Computed values

WSSe on Mo0.75W0.25S2 by r2SCAN+rVV10 with HSE06 band edges -> band offset CBM(WSSe) − CBM(Mo0.75W0.25S2) 0.721 eV